Simulation summary

* In3AlP2Sb2 (P3m1): DFT-r2SCAN volume of the conventional unit cell 230.4 Å³, number of formula units Z 1, volume per atom 28.80 Å³
* Zr4N5 (#87): MACE-MPA-0 (machine-learned potential) volume of the conventional unit cell 238.2 Å³, number of atoms in the cell 18
* niobium (#227): DFT-r2SCAN volume of the conventional unit cell 448.7 Å³, number of atoms in the cell 24
* alpha-polonium: MS-B86bl volume of the conventional unit cell 36.21 Å³, number of atoms in the cell 1, volume per atom 36.21 Å³
* Rh2Si2Se (Pnma): r2SCAN+rVV10 volume of the conventional unit cell 313.8 Å³, number of atoms in the cell 20
* ordered Mn8Si0.5Ge0.5 (#12): r2SCAN+rVV10 volume of the conventional unit cell (36 atoms) 382.3 Å³
* AlB2-type tungsten diboride (#191): DFT-PBEsol volume of the conventional unit cell 26.04 Å³, number of formula units Z 1
* ZrSi3C2Ge2 (#156): DFT-PBE volume of the conventional unit cell 121.2 Å³, number of atoms in the cell 8
* calcium nitride fluoride (#164): DFT-r2SCAN volume of the conventional unit cell (Z = 1) 62.76 Å³
* PbCu7In8S16 (#82): r2SCANh volume of the conventional unit cell (64 atoms) 1429 Å³, volume per atom 22.33 Å³
* Ir4CuB3 (#47): DFT-r2SCAN volume of the conventional unit cell (16 atoms) 180.5 Å³
* CoPt4Ni (P4/mmm): MACE-MPA-0 (machine-learned potential) volume of the conventional unit cell 85.60 Å³, number of formula units Z 1
* Na24Er7YBr48 (P-1): r2SCAN+rVV10 volume of the conventional unit cell 2268 Å³, number of formula units Z 1
* β-SnS (Cmcm): r2SCAN+rVV10 volume of the conventional unit cell 190.9 Å³, number of formula units Z 4
* MgLa3Y2 (#123): SevenNet-l3i5 (machine-learned potential) volume of the conventional unit cell 201.1 Å³, number of atoms in the cell 6
* HfZrAl3 (#5): PET-OMat-S (machine-learned potential) volume of the conventional unit cell (Z = 8) 740.5 Å³
* Pu3SnH (Pm-3m): DFT-r2SCAN volume of the conventional unit cell 113.3 Å³, number of formula units Z 1
* cubic inverse perovskite Ca3GeO: BEEF-vdW volume of the conventional unit cell (Z = 1) 108.0 Å³
* Cd4ZnO5 (#160): DFT-r2SCAN volume of the conventional unit cell (hexagonal axes) 460.2 Å³, number of formula units Z 3
* ThFe2Ge2 (#139): MACE-MPA-0 (machine-learned potential) volume of the conventional unit cell 167.5 Å³, number of atoms in the cell 10, volume per atom 16.75 Å³
* LaPt2Sn (P63/mmc): DFT-r2SCAN volume of the conventional unit cell 177.4 Å³, number of atoms in the cell 8
* Al2SeS (R3m): PET-OMAD-S (machine-learned potential) volume of the conventional unit cell (hexagonal axes, 12 atoms) 234.2 Å³
* BaCuZnSn (#160): r2SCAN+SOC volume of the conventional unit cell (hexagonal axes, 12 atoms) 312.6 Å³, volume per atom 26.05 Å³
* CsKCa2Bi2 (P4mm): DFT-PBEsol volume of the conventional unit cell (6 atoms) 251.9 Å³
* manganese hexafluorotitanate (#225): r2SCAN+rVV10 volume of the conventional unit cell 493.1 Å³, number of formula units Z 4, volume per atom 15.41 Å³
* LiNbO3-type zinc metatitanate (#161): SevenNet-l3i5 (machine-learned potential) volume of the conventional unit cell (hexagonal axes, Z = 6) 319.1 Å³, volume per atom 10.64 Å³
* AlIn5WO12 (#1): DFT-r2SCAN volume of the conventional unit cell 226.2 Å³, number of formula units Z 1
* InCrF4 (#215): DFT-PBEsol volume of the conventional unit cell (6 atoms) 122.0 Å³
* PdP4S5 (#136): r2SCAN+rVV10 volume of the conventional unit cell 989.2 Å³, number of formula units Z 4
* Au2CoSn (#99): DFT (LDA) volume of the conventional unit cell (Z = 1) 64.92 Å³
* Ni3Te2 (#11): DFT-r2SCAN volume of the conventional unit cell 173.3 Å³, number of atoms in the cell 10
* silver cobalt oxide (#123): DFT-PBE (remark: not the ground state) volume of the conventional unit cell 45.89 Å³, number of formula units Z 1